Crystal & Space group & Theory & Bulk modulus K [GPa] \\
\hline
orthorhombic Co1 Cr1 Ni6 & Amm2, orthorhombic & r²SCAN & 198 \\
K2NiF4-type Sr2RuO4 & - & AM05 & 147 \\
MgGa2As2 & R-3m & r²SCAN & 66 \\
tetragonal Co4 Ni1 Pd4 & I4/mmm, tetragonal & MACE-MPA-0 (machine-learned potential) & 174 \\
tetragonal As1 La1 S1 & I4/mmm, tetragonal & r²SCAN & 81 \\
KMn6O12 & I4/m & r²SCAN & 139 \\
trigonal Cd2 Cl2 Te1 & P-3m1, trigonal & r2SCAN+D3(BJ) & 32 \\
Nb3Ru4Ti & I4/mmm & PET-OMat-S (machine-learned potential) & 220 \\